{"formula": "Al2 Ir3 Mg1", "sg": "P4/mmm, no. 123", "xc": "DFT (r2SCAN)", "CIE L*": 73, "CIELAB b* (+ yellow, − blue)": 1, "C* (CIELAB color)": 2}
{"formula": "Ge1 Ni1 V1", "sg": "P2_1/m, no. 11", "xc": "DFT (r2SCAN)", "mean atomic volume [A^3/atom]": 13.1}
{"formula": "MnAlSn", "sg": "Pnma", "case": "-1.6% biaxial strain in the (001) plane", "xc": "DFT (r2SCAN)", "remark": "without LO-TO splitting", "highest optical phonon frequency at Γ [cm-1]": 379}
{"formula": "C3 Si1 Ta3 V1", "sg": "R3m, no. 160", "xc": "MACE-MPA-0 (machine-learned potential)", "lowest ω_opt(Γ) (< 0 if imaginary) [cm-1]": 31.36}
{"formula": "Ca3WO6 (010) with a Cu2SnS3 (010) overlayer", "xc": "r2SCAN+rVV10 with HSE06 band edges", "barrier height for holes going from the film to the substrate [eV]": 3.22, "barrier height for electrons going from the substrate to the film [eV]": -0.80}
{"formula": "Cd3 Mg1 Te4", "sg": "Amm2, no. 38", "case": "(010) surface plane, terminated by a half layer of Cd2Te2, with MgCdTe2 beneath", "xc": "r2SCAN+rVV10", "outward relaxation of surface Te atoms relative to the slab center [angstrom]": 0.20, "outward relaxation of surface Cd atoms relative to the slab center [angstrom]": -0.64}
{"formula": "Co1 Cu1 F6 Ni1", "sg": "C2/c, no. 15", "xc": "r2SCAN+U", "energy above the convex hull [meV/atom]": 48, "ρ [g/cm3]": 4.85}
{"formula": "O32 V25", "sg": "P1, no. 1", "xc": "r2SCAN+U", "energy above the convex hull [meV/atom]": 11, "ρ [g/cm3]": 4.98}
{"formula": "Ca1 Mn1 P2 Zn1", "sg": "P3m1, no. 156", "case": "(0001) surface plane", "xc": "DFT (r2SCAN)", "E_surf [J/m²]": 0.81}
{"formula": "Cu3 La2 Pd1", "sg": "Fmmm, no. 69", "case": "(111) surface plane", "xc": "the study of adsorption in HSE06+D4 (starting from r2SCAN's structures)", "adsorption energy ΔE_H calculated with HSE06+D4 [eV]": -0.80, "ΔE_ads(CO) at the HSE06-D4 level [eV]": -1.34, "ΔΔE_ads(H − CO) with the D4-corrected HSE06 hybrid functional [eV]": 0.55}
{"formula": "VCrGaC", "sg": "P3m1", "case": "P3m1 order with 33% unlike pairs", "xc": "OFR2", "calculated E_g [eV]": 0.00}
{"formula": "As2 Cd1 Mg1 P2 Sr4", "sg": "Pm, no. 6", "xc": "TASK", "harmonic average of the effective mass of holes over crystal directions [m0]": 0.460}